MACE-MPA-0 (machine-learned potential) predicts that Sn2Ge3Te5 in C2/m, monoclinic has a cell volume of 584.2 Å³, a number of formula units Z of 2 and a volume per atom of 29.21 Å³.